Calculated properties

FeCoNi6 (P4/mmm) by r2SCAN meta-GGA => absorption of a small sphere in water (400 to 700 nm) 12 μm²/μm³, absorption of a small sphere in water (700 to 1350 nm) 3.7 μm²/μm³
Li13Si4 (Pbam, orthorhombic) by r2SCAN meta-GGA => absorption of a small sphere in water (400 to 700 nm) 13 μm²/μm³, absorption of a small sphere in water (700 to 1350 nm) 6.5 μm²/μm³
TaZrTe4 (C2/m, monoclinic) by r2SCAN+rVV10 => absorption of a small sphere in water (400 to 700 nm) 17 μm²/μm³, absorption of a small sphere in water (700 to 1350 nm) 8.4 μm²/μm³
Sr3Ge5 (Cmcm, orthorhombic) by r2SCAN meta-GGA => absorption of a small sphere in water (400 to 700 nm) 12 μm²/μm³, absorption of a small sphere in water (700 to 1350 nm) 6.7 μm²/μm³
Bi12Rh4Ba (Im-3, cubic) by r2SCAN+rVV10 => absorption of a small sphere in water (400 to 700 nm) 12 μm²/μm³, absorption of a small sphere in water (700 to 1350 nm) 3.2 μm²/μm³
β-ErH2 by r2SCAN meta-GGA => absorption of a small sphere in water (400 to 700 nm) 7.5 μm²/μm³, absorption of a small sphere in water (700 to 1350 nm) 34 μm²/μm³
Au2Se (P4/nmm, tetragonal) by r2SCAN+rVV10 => absorption of a small sphere in water (400 to 700 nm) 8.0 μm²/μm³, absorption of a small sphere in water (700 to 1350 nm) 2.6 μm²/μm³
B2 ScCu (Pm-3m) by r2SCAN meta-GGA => absorption of a small sphere in water (400 to 700 nm) 27 μm²/μm³, absorption of a small sphere in water (700 to 1350 nm) 9.1 μm²/μm³
Sn2PtIrMg4 (P-6m2, hexagonal) by r2SCAN meta-GGA => absorption of a small sphere in water (400 to 700 nm) 15 μm²/μm³, absorption of a small sphere in water (700 to 1350 nm) 5.7 μm²/μm³
Zn4Co5 (I4/mmm, tetragonal) by r2SCAN meta-GGA => absorption of a small sphere in water (400 to 700 nm) 20 μm²/μm³, absorption of a small sphere in water (700 to 1350 nm) 5.4 μm²/μm³
Ga2Zn3Rh2 (C2/m, monoclinic) by r2SCAN meta-GGA => absorption of a small sphere in water (400 to 700 nm) 12 μm²/μm³, absorption of a small sphere in water (700 to 1350 nm) 5.8 μm²/μm³
Ga4Ag4Mg (C2/m, monoclinic) by r2SCAN meta-GGA => absorption of a small sphere in water (400 to 700 nm) 12 μm²/μm³, absorption of a small sphere in water (700 to 1350 nm) 2.1 μm²/μm³